Computed values

- TiZrBa2O6 (No. 38): LDA unit cell volume 270.2 Å³, number of formula units Z 2
- marcasite-type FeSe2 (No. 58): vdW-DF2 unit cell volume 112.7 Å³, number of atoms in the cell 6
- AlBP2 (No. 164): PBE+D3(BJ) unit cell volume 114.2 Å³, number of formula units Z 2
- InSi3Bi (No. 11): r2SCAN+rVV10 unit cell volume 217.7 Å³, number of atoms in the cell 10
- WTiO5 (No. 38): PBE unit cell volume 186.1 Å³, number of formula units Z 2
- RuB (P63/mmc): SOGGA unit cell volume 39.65 Å³, number of formula units Z 2
- cubic ZnS: PBE+D3(BJ) unit cell volume (8 atoms) 155.5 Å³, volume per atom 19.44 Å³
- Al6CoNi3Pt2 (No. 38): PET-OMat-S (machine-learned potential) unit cell volume 308.7 Å³, number of atoms in the cell 24
- C4H4Cl2 (P-1): HSE06+D3 unit cell volume 277.8 Å³, number of formula units Z 2, volume per atom 13.89 Å³
- SiHfCN (No. 123): MACE-MPA-0 (machine-learned potential) unit cell volume 44.01 Å³, number of formula units Z 1
- Al5As2Sb3 (Cm): PBEsol unit cell volume 532.0 Å³, number of atoms in the cell 20
- Ga2AlN3 (No. 36): PBE unit cell volume 273.1 Å³, number of atoms in the cell 24